Within PBE, SrAuSi3 (space group I4mm, No. 107) is found to have an enthalpy of formation of -0.37 eV per atom.

Ga8Al7Ge2SiAs14 (space group Cm, No. 8) was studied in r²SCAN, where its enthalpy of formation equals -0.43 eV per atom.

Within r²SCAN+rVV10, Ti4V2O13 (space group C2/c, No. 15) is found to have an enthalpy of formation of -3.04 eV per atom.

Within HSE06, tetragonal Cu2CdGeSe4 is found to have an enthalpy of formation of -0.47 eV per atom.

Sc2RuZn3 (space group P63/mmc) was studied in r²SCAN, where its enthalpy of formation equals -0.43 eV per atom.

MoNi2 (space group Cmcm) was studied in MS1 (remark: doubtful: it includes the strain energy of another functional's geometry), where its enthalpy of formation equals -0.05 eV per atom.

Within r²SCAN+rVV10, Fr2HgI2Cl2 (space group P2_1/m, No. 11) is found to have an enthalpy of formation of -1.45 eV per atom.

Within r²SCAN+U, Na2NiPuO6 (space group P2_1/c, No. 14) is found to have an enthalpy of formation of -1.96 eV per atom.

Within HSE06, Zr8TeSe2S (space group Cm) (1 + 1 superlattice) is found to have an enthalpy of formation of -0.98 eV per atom.

Sc7BCl12 (space group R3, No. 146) was studied in r²SCAN, where its enthalpy of formation equals -2.14 eV per atom.

C15H14N2O3 (space group Cc, No. 9) was studied in r²SCAN+rVV10, where its enthalpy of formation equals -0.13 eV per atom.

Within r²SCAN, MgRuIr2 (space group P4/mmm, No. 123) is found to have an enthalpy of formation of -0.17 eV per atom.

C8H18O4S4 (space group C2/c) was studied in r²SCAN+rVV10, where its enthalpy of formation equals -0.34 eV per atom.

Nb2MoS2Se4 (space group P3m1, No. 156) was studied in MS-PBEl (remark: doubtful: it includes the strain energy of another functional's geometry), where its enthalpy of formation equals -0.75 eV per atom.

LaMn2C3 (space group Cmcm, No. 63) was studied in r²SCAN, where its enthalpy of formation equals -0.09 eV per atom.

Within r²SCAN, Ti3Co2Ag (space group P4/mmm) is found to have an enthalpy of formation of -0.22 eV per atom.

Sc2BiTe (space group P-6m2, No. 187) was studied in r²SCAN, where its enthalpy of formation equals -1.11 eV per atom.

Cs3H2F (space group Cmcm, No. 63) was studied in r²SCAN, where its enthalpy of formation equals -1.13 eV per atom.

ScAsTe (space group Pnma) was studied in vdW-DF3-opt2 (remark: doubtful: it includes the strain energy of another functional's geometry), where its enthalpy of formation equals -1.03 eV per atom.

Within r²SCAN, V2W3Al (space group C2/m) is found to have an enthalpy of formation of -0.08 eV per atom.

ZnLa2 (space group C2/c, No. 15) was studied in AM05 (remark: doubtful: it includes the strain energy of another functional's geometry), where its enthalpy of formation equals -0.11 eV per atom.

Within r²SCAN, a random alloy of Mn3Ag0.25Cu0.75N (space group Pm-3m, No. 221) is found to have an enthalpy of formation of -0.32 eV per atom.

Within r²SCAN, Cd3Zn2Se3Te2 (space group Cm, No. 8) is found to have an enthalpy of formation of -0.68 eV per atom.

Within PBEsol, Ti4SnSiC2 (space group P-6m2, No. 187) is found to have an enthalpy of formation of -0.85 eV per atom.

Within r²SCAN, Nb3Si (space group I-4, No. 82) is found to have an enthalpy of formation of -0.45 eV per atom.

HfZr3CN3 (space group Pm-3m, No. 221) was studied in r²SCAN, where its enthalpy of formation equals -1.74 eV per atom.

VW4B3 (space group Cmcm, No. 63) was studied in r²SCAN, where its enthalpy of formation equals -0.42 eV per atom.

Within HSE06, Ca3MgGe6 (space group Pm, No. 6) is found to have an enthalpy of formation of -0.22 eV per atom.

Within PET-OMat-S (machine-learned potential), Y4Ga3Si (space group Cm, No. 8) is found to have an enthalpy of formation of -0.73 eV per atom.

WPt2 (space group Cmcm, No. 63) was studied in r²SCAN, where its enthalpy of formation equals -0.33 eV per atom.

zinc-blende BSb was studied in r²SCANh, where its enthalpy of formation equals 0.29 eV per atom.

MnCo2 (space group Fd-3m, No. 227) was studied in RPA@PBEsol (remark: doubtful: it includes the strain energy of another functional's geometry), where its enthalpy of formation equals -0.02 eV per atom.